DFT results

Crystal, Space group, Method, Drude plasma energy ħΩ_p [eV], Root-mean-square Fermi velocity [×10⁵ m/s], ρ_0 × λ [×10⁻¹⁶ Ω m²], Minimum plasma energy ħω_p [eV], Maximum plasma energy ħω_p [eV], Resistivity scaling figure of merit ρλ for the best axis [×10⁻¹⁶ Ω m²]
CoV3N, Cmcm, r²SCAN, 1.75, 1.49, 26.0, 1.29, 2.32, 15.9
In4Pt2Ni, R-3m, r²SCAN, 5.94, 7.35, 10.7, 5.56, 6.12, 10.5